r2SCAN meta-GGA gives Ca2MgH6 (space group Fm-3m, no. 225) a crystal density of 1.89 g/cc and a cohesive energy (E_coh) of 2.62 eV per atom.
r2SCAN+U predicts that Co3Mn3W2O12 (space group P1, no. 1) has a crystal density of 6.74 g/cc and an E_compound − E_competing phases of 35 meV atom⁻¹.
r2SCAN meta-GGA gives Sr2TaMoO6 (space group P21/m) a magnetic moment per atom of 0.00 Bohr magnetons per atom.
DFT (PBEsol) gives La4NiN4 (space group I4/mmm) a magnetic moment per atom of 0.00 Bohr magnetons per atom.
r2SCAN meta-GGA predicts that InPO4 (space group I-4, no. 82) has a magnetic moment per atom of 0.00 Bohr magnetons per atom.
DFT (PBE) predicts that cubic ReO3 has a minimum optical phonon frequency ω_min at the Γ point (imaginary modes negative) of 365.3 cm⁻¹.
DFT (PBE) predicts that Al-site Pb (site 1 of 2) in In3Ga3Al2N8 (space group Cm, no. 8) (site fraction 1/4) has a computed max. energy gap near EF of 0.288 eV and a computed energy gap between occupied and unoccupied states of 0.000 eV.
a calculation of effective masses (r2SCAN on LDA's structure, without spin-orbit coupling) gives CaGeN2 (space group Pna21, no. 33) a hole effective mass in the lightest direction of 2.42 m0, a maximum eigenvalue of the hole effective-mass tensor of 3.70 m0, a hole density-of-states effective mass of 6.38 m0, an energy separation to the next band at the valence band maximum of 0.00 eV and a closest approach in energy of the top valence band to the next lower band around the VBM of 0.00 eV.
DFT-LDA predicts that ordered HgTe0.75S0.25 (space group P-43m, no. 215) has a transverse elastic wave velocity in the polycrystal of 1.281 km/s and a Debye temperature ΘD from the average sound velocity of 137.1 K.
PBE+D3(BJ) gives a nanosheet of TaSSe (space group R3m, no. 160) (4-layer-thick film) (remark: doubtful) a work function φ of 5.75 eV.
r2SCAN meta-GGA predicts that HfTi2Al (space group Cmcm, no. 63) has a magnetic moment per atom of 0.00 Bohr magnetons per atom.
linear response in PBEsol predicts that Zr2ReAg (space group P4/mmm) has a total EPC strength of 0.70.
r2SCAN meta-GGA predicts that ReRu (space group Pmma) has an average volume per atom of 14.1 A^3/atom.
r2SCAN, of the electrons alone, at long wavelengths predicts that Ca2BiBr (space group R-3m, no. 166) has an optical birefringence of 0.293 and a n of 2.565.
GFN1-xTB (tight binding) gives Si4SnGe3 (space group P-43m) a bulk modulus B0 of 76 GPa.
r2SCAN+rVV10 gives Na5Ba2O (space group I-4m2, no. 119) an average volume per atom of 38.7 A^3/atom.
DFT (PBE) gives cubic elpasolite Rb2NaLuF6 a heat of formation of -3.30 eV per atom.
r2SCAN+rVV10 predicts that TlAuI2 (space group I-42m, no. 121) has a heat of formation of -0.36 eV per atom.
DFT (PBEsol) gives Hg4SnSe5 (space group I4/mmm, no. 139) an average DOS within approximately ±0.2 eV of the Fermi level of 0.338 states/eV per atom.
PET-OMat, quasi-harmonic to first order (on a structure that the potential relaxed and DFT didn't) gives LiHo2Al (space group Fm-3m, no. 225) an orientationally averaged coefficient of linear thermal expansion α at 300 K from a machine-learned interatomic potential of 11.6 10⁻⁶/K, a mean linear thermal expansion coefficient from 300 to 1000 K predicted by a machine-learning potential of 12.2 10⁻⁶/K, a Grüneisen γ (300 K, ML potential) of 1.01, a linear thermal expansion coefficient along the a axis at 300 K from a machine-learning potential of 11.6 10⁻⁶/K, a coefficient of thermal expansion in the b direction at 300 K calculated with a machine learning interatomic potential of 11.6 10⁻⁶/K and a coefficient of linear thermal expansion parallel to c at 300 K (machine learning force field) of 11.6 10⁻⁶/K.
r2SCAN meta-GGA gives KSe (space group P63/m, no. 176) a computed Eg of 0.00 eV.
DFT (PBEsol) gives SbBN2 (space group P-4m2, no. 115) a crystal density of 6.459 g/cc, an avg. NN distance rNN of 1.784 Å, an a of 2.824 Å, a lattice constant c of 5.178 Å and a mean bond length between the Sb site and its 4 nearest neighbours of 2.292 Å.
r2SCAN, from the optical spectrum gives LiMg2Pt3Sb3 (space group P3m1) a free-carrier plasma energy of 6.04 eV.
r2SCAN+rVV10 gives Ga2Se2S (space group Cc, no. 9) a heat of formation of -0.73 eV per atom.
DFT (PBE) predicts that Zr2Fe3Ga (space group P63/mmc, no. 194) has a max. atomic spin moment ms of 1.620 μB.
r2SCAN+rVV10 predicts that Na2SnSb2 (space group I-42d) has a crystal density of 4.23 g/cc, an E_compound − E_competing phases of 37 meV atom⁻¹ and a cohesive energy (E_coh) of 2.59 eV per atom.
r2SCAN meta-GGA gives CsCo2S4 (space group I4/m, no. 87) an average volume per atom of 25.1 A^3/atom.
G0W0@r2SCAN (with r2SCAN's spin-orbit coupling added) predicts that AuScO2 (space group R-3m) has a computed lowest direct G₀W₀ quasiparticle gap including SOC of 3.17 eV and a computed ΔEg (direct minus fundamental, SOC-corrected G0W0) of 0.00 eV.
r2SCAN+rVV10 gives LiBaVO4 (space group I-4, no. 82) an average volume per atom of 15.2 A^3/atom.
PBEsol+DMFT at 600 K with a fixed double counting, paramagnetic gives MnRuSb (space group P4/nmm, no. 129) (double counting: fixed, kelvin: 600) a band gap of the paramagnetic state from DMFT of 0.0 eV, a maximum single-axis long-lived local moment of the paramagnetic phase from DMFT of 3.8 μB and a max. local √⟨m_z²⟩ (DMFT) of 3.94 μB.
vdW-DF2 gives Si-site Al in PbSiC2 (space group P-4m2, no. 115) (site fraction 1/8) (remark: doubtful: it includes the strain energy of another functional's geometry) an energy of substitution of -0.49 eV.
HSE06 hybrid DFT gives CaCN2 (space group Pnnm, no. 58) a computed min. direct gap of 5.68 eV.